Simulation summary

GGA-PBEsol predicts that the (011) surface of Cr5C4N (Amm2) (no spin) has a specific surface energy of 3.83 J/m2.